We ran SevenNet-0 (machine-learned potential) on CdHg3Se8Zn4 in P3m1 and found that its unit cell volume is 431.9 Å³, its number of atoms in the cell is 16 and its volume per atom is 26.99 Å³.